First-principles data

crystal & space group & system & functional & remark & result \\
\hline
wurtzite-derived Mg$_{2}$SbN$_{3}$ & - & native antimony interstitial, in equilibrium with the host's decomposition products & r2SCAN with HSE06 band edges & further charges may be stable & formation energy E$_{f}$ of the defect with charge +1 for a Fermi level at the top of the valence band 4.75 eV \\
tetragonal perovskite SrZrO$_{3}$ & - & lithium atom occupying a strontium lattice site, in the growth limit that most favours this defect & r2SCAN with HSE06 band edges & further charges may be stable; The perfect crystal gains by a distortion that a defect or a carrier set off in another calculation, so it is probably unstable at 0 K, and these numbers are for the undistorted form & formation energy E$_{f}$ of the defect with charge +1 for a Fermi level at the top of the valence band 1.33 eV; formation energy E$_{f}$ of the defect with charge 0 for a Fermi level at the top of the valence band 2.03 eV; formation energy E$_{f}$ of the defect with charge -1 for a Fermi level at the top of the valence band 3.06 eV \\
CaMgSe2 & R-3m & La on Ca's site, in the growth that favours it most & r2SCAN with HSE06 band edges & further charges may be stable & formation energy E$_{f}$ of the defect with charge +1 for a Fermi level at the top of the valence band -1.93 eV; formation energy E$_{f}$ of the defect with charge -1 for a Fermi level at the top of the valence band 4.46 eV; formation energy E$_{f}$ of the defect with charge -2 for a Fermi level at the top of the valence band 8.14 eV \\
tetragonal NaLi$_{2}$CuBr$_{4}$ & I$\bar{4}$2m, #121 & native lithium interstitial, in equilibrium with the host's decomposition products & r2SCAN+rVV10 with HSE06 band edges & further charges may be stable & formation energy E$_{f}$ of the defect with charge +1 for a Fermi level at the top of the valence band 0.11 eV \\
monoclinic CsKZrS$_{3}$ & C2/c, #15 & fluorine atom occupying a sulfur lattice site, 4e position (0, 0.79, 0.25), grown under conditions most conducive to this defect & r2SCAN+rVV10 with HSE06 band edges & further charges may be stable & formation energy E$_{f}$ of the defect with charge +1 for a Fermi level at the top of the valence band -1.78 eV; formation energy E$_{f}$ of the defect with charge 0 for a Fermi level at the top of the valence band 0.41 eV \\
orthorhombic ordered Ba$_{0.5}$Ca$_{0.5}$O & Pnma, #62 & nitrogen atom occupying an oxygen lattice site, 4c site (0.22, 0.25, 0.48), most favorable growth conditions for this defect & r2SCAN with HSE06 band edges & - & formation energy E$_{f}$ of the defect with charge 0 for a Fermi level at the top of the valence band 1.31 eV; formation energy E$_{f}$ of the defect with charge -1 for a Fermi level at the top of the valence band 3.44 eV \\
rutile HfO2 & P42/mnm & interstitial Hf, in the growth that favours it most & r2SCAN with HSE06 band edges & further charges may be stable & formation energy E$_{f}$ of the defect with charge -2 for a Fermi level at the top of the valence band 14.98 eV; formation energy E$_{f}$ of the defect with charge -3 for a Fermi level at the top of the valence band 20.16 eV; formation energy E$_{f}$ of the defect with charge -4 for a Fermi level at the top of the valence band 25.34 eV \\
defect chalcopyrite ZnGa$_{2}$Se$_{4}$ & - & lithium atom occupying a zinc lattice site, in the growth limit that most favours this defect & r2SCAN with HSE06 band edges & further charges may be stable & formation energy E$_{f}$ of the defect with charge 0 for a Fermi level at the top of the valence band 0.89 eV; formation energy E$_{f}$ of the defect with charge -1 for a Fermi level at the top of the valence band 1.31 eV \\
tetragonal ordered In$_{0.5}$Al$_{0.5}$Sb & I$\bar{4}$2d, #122 & antimony monovacancy, in the growth limit that most favours this defect & r2SCAN+rVV10 with HSE06 band edges & further charges may be stable & formation energy E$_{f}$ of the defect with charge -3 for a Fermi level at the top of the valence band 5.29 eV \\
orthorhombic CaAl$_{4}$S$_{7}$ & Pmn2$_{1}$, #31 & interstitial hydrogen atom, in the growth limit that most favours this defect & r2SCAN with HSE06 band edges & - & formation energy E$_{f}$ of the defect with charge +1 for a Fermi level at the top of the valence band -0.70 eV; formation energy E$_{f}$ of the defect with charge -1 for a Fermi level at the top of the valence band 4.21 eV \\
beta-BaAlF$_{5}$ & - & interstitial hydrogen atom, in the growth limit that most favours this defect & r2SCAN with HSE06 band edges & - & formation energy E$_{f}$ of the defect with charge +1 for a Fermi level at the top of the valence band -3.59 eV; formation energy E$_{f}$ of the defect with charge 0 for a Fermi level at the top of the valence band 3.70 eV; formation energy E$_{f}$ of the defect with charge -1 for a Fermi level at the top of the valence band 9.44 eV \\
tetragonal AgCuCdSiTe$_{4}$ & I$\bar{4}$, #82 & indium atom occupying a cadmium lattice site, in the growth limit that most favours this defect & r2SCAN+rVV10 with HSE06 band edges & - & formation energy E$_{f}$ of the defect with charge +1 for a Fermi level at the top of the valence band 0.11 eV; formation energy E$_{f}$ of the defect with charge 0 for a Fermi level at the top of the valence band 1.11 eV; formation energy E$_{f}$ of the defect with charge -1 for a Fermi level at the top of the valence band 2.22 eV \\
orthorhombic ordered MgGe$_{0.5}$Si$_{0.5}$N$_{2}$ & Pmn2$_{1}$, #31 & magnesium monovacancy, in the growth limit that most favours this defect & r2SCAN with HSE06 band edges & - & formation energy E$_{f}$ of the defect with charge +4 for a Fermi level at the top of the valence band 4.85 eV; formation energy E$_{f}$ of the defect with charge +3 for a Fermi level at the top of the valence band 5.33 eV; formation energy E$_{f}$ of the defect with charge +2 for a Fermi level at the top of the valence band 5.34 eV; formation energy E$_{f}$ of the defect with charge -1 for a Fermi level at the top of the valence band 6.76 eV; formation energy E$_{f}$ of the defect with charge -2 for a Fermi level at the top of the valence band 8.85 eV \\
monoclinic Pr$_{4}$Ga$_{2}$O$_{9}$ & P2$_{1}$/c, #14 & oxygen monovacancy, 4e position (0.42, 0.0, 0.11), grown under conditions most conducive to this defect & r2SCAN with HSE06 band edges & further charges may be stable & formation energy E$_{f}$ of the defect with charge +2 for a Fermi level at the top of the valence band -4.83 eV; formation energy E$_{f}$ of the defect with charge +1 for a Fermi level at the top of the valence band -1.37 eV; formation energy E$_{f}$ of the defect with charge 0 for a Fermi level at the top of the valence band 3.06 eV \\
orthorhombic CsNaTiO$_{3}$ & Cmcm, #63 & aluminum atom occupying a titanium lattice site, in the growth limit that most favours this defect & r2SCAN with HSE06 band edges & - & formation energy E$_{f}$ of the defect with charge +1 for a Fermi level at the top of the valence band 0.97 eV; formation energy E$_{f}$ of the defect with charge 0 for a Fermi level at the top of the valence band 1.73 eV; formation energy E$_{f}$ of the defect with charge -1 for a Fermi level at the top of the valence band 3.38 eV \\
trigonal CuScS$_{2}$ & P3m1, #156 & fluorine atom occupying a sulfur lattice site, Wyckoff site 1a, (x, y, z) = (0, 0, 0.62), atomic chemical potentials minimizing the defect formation energy & r2SCAN with HSE06 band edges & - & formation energy E$_{f}$ of the defect with charge +1 for a Fermi level at the top of the valence band 0.42 eV; formation energy E$_{f}$ of the defect with charge 0 for a Fermi level at the top of the valence band 2.27 eV \\
orthorhombic Al$_{2}$O$_{3}$ & Pna2$_{1}$, #33 & beryllium atom occupying an aluminum lattice site, Wyckoff site 4a, (x, y, z) = (0.18, 0.35, 0.2), atomic chemical potentials minimizing the defect formation energy & r2SCAN with HSE06 band edges & further charges may be stable & formation energy E$_{f}$ of the defect with charge 0 for a Fermi level at the top of the valence band 1.73 eV; formation energy E$_{f}$ of the defect with charge -1 for a Fermi level at the top of the valence band 3.36 eV \\
monoclinic BaV$_{2}$TeO$_{8}$ & P2$_{1}$/c, #14 & fluorine atom occupying an oxygen lattice site, 4e position (0.37, 0.54, 0.95), grown under conditions most conducive to this defect & r2SCAN with HSE06 band edges & - & formation energy E$_{f}$ of the defect with charge +1 for a Fermi level at the top of the valence band -1.34 eV; formation energy E$_{f}$ of the defect with charge 0 for a Fermi level at the top of the valence band 0.92 eV \\
Cu2CdSnTe3S & Cm & Sb on Sn's site, in the growth that favours it most & r2SCAN+rVV10 with HSE06 band edges & - & formation energy E$_{f}$ of the defect with charge +1 for a Fermi level at the top of the valence band 0.40 eV; formation energy E$_{f}$ of the defect with charge 0 for a Fermi level at the top of the valence band 0.79 eV; formation energy E$_{f}$ of the defect with charge -1 for a Fermi level at the top of the valence band 1.56 eV \\
Mg2Al2S5 & P-3m1 & Mg on Al's site, in the growth that favours it most & r2SCAN+rVV10 with HSE06 band edges & further charges may be stable & formation energy E$_{f}$ of the defect with charge +1 for a Fermi level at the top of the valence band 1.10 eV; formation energy E$_{f}$ of the defect with charge 0 for a Fermi level at the top of the valence band 0.37 eV; formation energy E$_{f}$ of the defect with charge -1 for a Fermi level at the top of the valence band 1.11 eV \\
triclinic CaGeO$_{3}$ & P$\bar{1}$, #2 & lithium atom occupying a calcium lattice site, 2i site at (0.28, 0.89, 0.87), under the growth conditions most favorable for the defect & r2SCAN with HSE06 band edges & - & formation energy E$_{f}$ of the defect with charge +1 for a Fermi level at the top of the valence band 1.52 eV; formation energy E$_{f}$ of the defect with charge 0 for a Fermi level at the top of the valence band 1.82 eV; formation energy E$_{f}$ of the defect with charge -1 for a Fermi level at the top of the valence band 3.51 eV \\
rhombohedral CaZr(SO$_{4}$)$_{3}$ & R3c, #161 & oxygen monovacancy, 18b position, fractional coordinates 0.03, 0.21, 0.56, optimal growth conditions for forming the defect & r2SCAN with HSE06 band edges & further charges may be stable & formation energy E$_{f}$ of the defect with charge +1 for a Fermi level at the top of the valence band -1.10 eV; formation energy E$_{f}$ of the defect with charge 0 for a Fermi level at the top of the valence band 0.60 eV \\
ZnSnSbAs & Cc & As vacancy, in the growth that favours it most & r2SCAN+rVV10 with HSE06 band edges & - & formation energy E$_{f}$ of the defect with charge 0 for a Fermi level at the top of the valence band 1.47 eV; formation energy E$_{f}$ of the defect with charge -1 for a Fermi level at the top of the valence band 1.48 eV \\
Y3ScO6 & Cmc21 & interstitial Sc, in the growth that favours it most & r2SCAN with HSE06 band edges & further charges may be stable & formation energy E$_{f}$ of the defect with charge +3 for a Fermi level at the top of the valence band -9.30 eV; formation energy E$_{f}$ of the defect with charge +2 for a Fermi level at the top of the valence band -5.64 eV; formation energy E$_{f}$ of the defect with charge +1 for a Fermi level at the top of the valence band -1.14 eV \\
CuAuIn2S4 & Fmm2 & Au vacancy, in the growth that favours it most & r2SCAN with HSE06 band edges & - & formation energy E$_{f}$ of the defect with charge +1 for a Fermi level at the top of the valence band 0.86 eV; formation energy E$_{f}$ of the defect with charge 0 for a Fermi level at the top of the valence band 0.78 eV; formation energy E$_{f}$ of the defect with charge -1 for a Fermi level at the top of the valence band 0.94 eV \\
triclinic Bi$_{4}$Ta$_{2}$O$_{11}$ & P$\bar{1}$, #2 & nitrogen atom occupying an oxygen lattice site, 2i site at (0.09, 0.61, 0.12), under the growth conditions most favorable for the defect & r2SCAN with HSE06 band edges & further charges may be stable & formation energy E$_{f}$ of the defect with charge +3 for a Fermi level at the top of the valence band -0.36 eV; formation energy E$_{f}$ of the defect with charge 0 for a Fermi level at the top of the valence band 3.33 eV; formation energy E$_{f}$ of the defect with charge -1 for a Fermi level at the top of the valence band 4.36 eV \\
trigonal ordered Mg$_{0.2}$Zn$_{0.8}$S & P3m1, #156 & zinc antisite on the magnesium site, Wyckoff site 1a, (x, y, z) = (0, 0, 0.2), atomic chemical potentials minimizing the defect formation energy & r2SCAN with HSE06 band edges & Its formation energy is below zero at every Fermi level, so either the crystal takes up this defect in bulk, or a competing phase that would limit it isn't listed & formation energy E$_{f}$ of the defect with charge 0 for a Fermi level at the top of the valence band -0.11 eV \\
orthorhombic CoSbS$_{3}$ & Pnma, #62 & chlorine atom occupying a sulfur lattice site, 4c site (0.18, 0.25, 0.49), most favorable growth conditions for this defect & r2SCAN with HSE06 band edges & - & formation energy E$_{f}$ of the defect with charge +1 for a Fermi level at the top of the valence band 0.10 eV; formation energy E$_{f}$ of the defect with charge 0 for a Fermi level at the top of the valence band 1.15 eV \\
orthorhombic SrAgAsO$_{4}$ & Cmcm, #63 & silver monovacancy, in equilibrium with the host's decomposition products & r2SCAN with HSE06 band edges & further charges may be stable & formation energy E$_{f}$ of the defect with charge 0 for a Fermi level at the top of the valence band 0.70 eV; formation energy E$_{f}$ of the defect with charge -1 for a Fermi level at the top of the valence band 1.86 eV \\
orthorhombic RbCdCl$_{3}$ & Pnma, #62 & manganese atom occupying a cadmium lattice site, in the growth limit that most favours this defect & r2SCAN+rVV10 with HSE06 band edges & - & formation energy E$_{f}$ of the defect with charge +2 for a Fermi level at the top of the valence band -1.98 eV; formation energy E$_{f}$ of the defect with charge +1 for a Fermi level at the top of the valence band -1.51 eV; formation energy E$_{f}$ of the defect with charge -1 for a Fermi level at the top of the valence band 5.43 eV \\
CdZnO2 & Pna21 & Li on Zn's site, in the growth that favours it most & r2SCAN with HSE06 band edges & further charges may be stable & formation energy E$_{f}$ of the defect with charge +1 for a Fermi level at the top of the valence band 1.73 eV; formation energy E$_{f}$ of the defect with charge -1 for a Fermi level at the top of the valence band 2.13 eV \\
Cu2GeS3 & Imm2 & N on S's site, site 2b at 0 0.5 0.26, in the growth that favours it most & r2SCAN with HSE06 band edges & - & formation energy E$_{f}$ of the defect with charge 0 for a Fermi level at the top of the valence band 2.48 eV; formation energy E$_{f}$ of the defect with charge -1 for a Fermi level at the top of the valence band 2.52 eV \\